Calculated properties

WSi (space group Cmcm, orthorhombic) | DFT-r2SCAN | square root of the Fermi-surface average of v_F²: 4.95 10⁵ m/s | ħω_p,a: 3.45 eV | ω_p (E ∥ b): 4.43 eV | plasma frequency for light polarized along c: 3.78 eV
MgCu7Al5 (space group Imm2, orthorhombic) | DFT-r2SCAN | square root of the Fermi-surface average of v_F²: 6.54 10⁵ m/s | ħω_p,a: 4.87 eV | ω_p (E ∥ b): 3.52 eV | plasma frequency for light polarized along c: 3.70 eV
Mn3Co4Si (space group I4/mmm, tetragonal) | DFT-r2SCAN | square root of the Fermi-surface average of v_F²: 2.47 10⁵ m/s | ħω_p,a: 2.78 eV | ω_p (E ∥ b): 2.78 eV | plasma frequency for light polarized along c: 2.94 eV
cubic SrVO3 (space group Pm-3m, cubic) | DFT-r2SCAN | square root of the Fermi-surface average of v_F²: 4.14 10⁵ m/s